Formula, Space group, System, Method, Remark, Computed Eg [eV]
Hf3Pt, Cmcm, -, GGA-PBE, -, 0.00
tetragonal Na₃MgPd₂Hg₄, P4/mbm, -, GGA-PBEsol, -, 0.00
rhombohedral Tl₂TaNb₂S₆, R32, -, rev-vdW-DF2, -, 0.00
rhombohedral LiErS₂, R3̄m, -, HSE, 4f levels left out, 2.76
monoclinic CoNiCu, Cm, -1% uniaxial strain along [010], GGA-PBEsol, -, 0.00
WMoAl10, P312, +2% uniaxial strain along [11-20], revPBE+SOC, -, 0.00
tetragonal RbBF₄, P4/n, -, r²SCAN, -, 9.00
tetragonal SrCaCuH₆, P4/nmm, -, r²SCAN, -, 0.00